{"formula": "Ba-Zn compound BaZn", "sg": "Cmcm", "xc": "r²SCAN", "conventional cell volume [Å³]": 301.8, "number of formula units Z": 4, "volume per atom [Å³]": 37.73}
{"formula": "Hf2P", "sg": "P-62m", "xc": "GGA-PBEsol", "conventional cell volume (Z = 3) [Å³]": 156.8}
{"formula": "SnGeTeS3", "sg": "P1", "xc": "GGA-PBEsol", "conventional cell volume [Å³]": 169.0, "number of formula units Z": 1}
{"formula": "MgNiF4", "sg": "Cmmm", "xc": "PET-OMat-S (machine-learned potential)", "unit cell volume (12 atoms) [Å³]": 137.3}
{"formula": "PbSnVCl6 (lead tin vanadium chloride)", "sg": "P-31c", "xc": "r2SCAN+U+rVV10", "cell volume V [Å³]": 488.9, "number of formula units Z": 2}
{"formula": "SrCu2O3", "sg": "Pmmn", "xc": "GGA-PBE", "conventional cell volume [Å³]": 164.5, "number of formula units Z": 2}
{"formula": "Si2Se3O", "sg": "C2", "xc": "r²SCAN", "unit-cell volume (Z = 2) [Å³]": 286.0, "volume per atom [Å³]": 23.83}
{"formula": "Ba-Ag-Ni-Al compound BaAgNiAl5", "sg": "C2/m", "xc": "GGA-PBEsol", "unit-cell volume [Å³]": 610.6, "number of atoms in the cell": 32}
{"formula": "Hf3CrN4", "sg": "P4/mmm", "xc": "r²SCAN", "cell volume V (8 atoms) [Å³]": 88.64}
{"formula": "Ba2Pt2Pd2Sb3 (barium platinum palladium antimonide)", "sg": "I-4m2", "xc": "r2SCAN+D3(BJ)-ATM", "volume of the unit cell [Å³]": 455.2, "number of atoms in the cell": 18, "volume per atom [Å³]": 25.29}
{"formula": "Ta3Ge5As", "sg": "C2", "xc": "GGA-PBEsol", "cell volume (18 atoms) [Å³]": 286.0}
{"formula": "Ru6PtNi", "sg": "P-6m2", "xc": "GGA-PBEsol", "volume of the unit cell [Å³]": 105.7, "number of formula units Z": 1}
{"formula": "Ti3RuPt2Si3 (titanium ruthenium platinum silicide)", "sg": "P3m1", "xc": "MACE-MPA-0 (machine-learned potential)", "volume of the conventional unit cell [Å³]": 153.6, "number of formula units Z": 1}
{"formula": "Au-Zn-Ga compound Au6Zn5Ga", "sg": "Cmmm", "xc": "r²SCAN", "cell volume (Z = 2) [Å³]": 378.7, "volume per atom [Å³]": 15.78}
{"formula": "YGaTe (yttrium gallium telluride)", "sg": "P-3m1", "xc": "r²SCAN", "conventional cell volume (6 atoms) [Å³]": 177.4, "volume per atom [Å³]": 29.56}
{"formula": "Ba-Cu-Zn-Ga compound Ba2CuZnGa2", "sg": "P-6m2", "xc": "PET-OMAD-S (machine-learned potential)", "unit-cell volume (Z = 1) [Å³]": 161.0}
{"formula": "CuZnGaSe3 (copper zinc gallium selenide)", "sg": "Cm", "xc": "PET-MAD-S 1.6+D3(BJ) (machine-learned potential)", "conventional cell volume (12 atoms) [Å³]": 261.6, "volume per atom [Å³]": 21.80}
{"formula": "Hf4AlC2As", "sg": "P-6m2", "xc": "MACE-MPA-0 (machine-learned potential)", "unit-cell volume [Å³]": 130.0, "number of atoms in the cell": 8}
{"formula": "rubidium iodate (RbIO3)", "sg": "R3m", "xc": "r²SCAN", "unit cell volume (hexagonal axes, Z = 3) [Å³]": 280.9}
{"formula": "Ca2GeI6", "sg": "R-3m", "xc": "rVV10", "unit cell volume (hexagonal axes, Z = 3) [Å³]": 1050}
{"formula": "Pb7SnS8 (lead tin sulfide)", "sg": "Fm-3m", "xc": "PET-OMat-S (machine-learned potential)", "unit-cell volume (Z = 4) [Å³]": 1714}
{"formula": "L10 PdPt", "xc": "GGA-PBE", "unit-cell volume [Å³]": 30.78, "number of formula units Z": 1, "volume per atom [Å³]": 15.39}
{"formula": "EuIr2Ge2 (europium iridium germanide)", "sg": "Fmmm", "xc": "r²SCAN", "unit cell volume [Å³]": 366.8, "number of formula units Z": 4}
{"formula": "Cr-Pd-Au compound CrPd6Au2", "sg": "C2/m", "xc": "HSE12s", "remark": "not the ground state", "unit cell volume [Å³]": 281.9, "number of formula units Z": 2, "volume per atom [Å³]": 15.66}